orthorhombic KNaTe (Pnma, orthorhombic), free holes; HSE06+SOC; peak τ-scaled power factor σS²/τ at room temperature: 6.6 ×10¹⁰ W/(m K² s); peak τ-scaled power factor σS²/τ at 600 K: 15 ×10¹⁰ W/(m K² s); peak τ-scaled power factor σS²/τ at 900 K: 19 ×10¹⁰ W/(m K² s)